Computed values

Q: What does r2SCAN give for BaUSi2O8 (Cmcm, orthorhombic) (remark: has imaginary modes)?
A: The clamped-ion dielectric permittivity ε(∞) is 3.09, the refraction index is 1.76, the optical anisotropy Δn is 0.046, the reflectance R (hν < E_g) is 0.076, the electronic polarizability α_e is 17.6 Å³ per formula unit and the ω_LO,max is 1258 cm-1.

Q: What does r2SCAN give for Sr2Pt7O18 (P-1, triclinic)?
A: The total spin mag. moment incl. SO coupling is 3.61 μB per formula unit.

Q: What does HSE06 give for K4UO2(CO3)3 (C2/c)?
A: The calculated electronic band gap is 4.26 eV.

Q: What does PET-OMAD-S (machine-learned potential) give for Sc3Pd2Al3Si (P-62m)?
A: The C44 is 64.82 GPa, the polycrystalline Poisson's ratio ν (Hill average) is 0.292, the polycrystalline P-wave velocity is 5.928 km/s, the transverse sound velocity v_t of the polycrystalline aggregate is 3.211 km/s and the θ_D from the mean sound velocity is 413.4 K.

Task: estimate the r2SCAN+U+rVV10 result for Fe2UI8 (C2/m, monoclinic).
Answer: distance to the convex hull 60 meV/atom, mass density 5.12 g/cm^3 and formation energy per atom including spin-orbit coupling -0.646 eV atom⁻¹

Q: What does r2SCAN give for L12 Mn3Ir (Pm-3m)?
A: The modulus of rigidity (G) is 94 GPa and the E is 231 GPa.

Task: estimate the r2SCAN result for Hf3Pd12Ga (P4/mmm, tetragonal).
Answer: ε_2^inter(3 eV) 22 and ε_2^inter(5 eV) 8.1

Q: What does r2SCAN+U give for inverse spinel CoFe2O4 (P4122, tetragonal)?
A: The bulk modulus B_0 is 193 GPa.
As measured, CoFe2O4 (Fd-3m) has a bulk modulus of 185.7 GPa.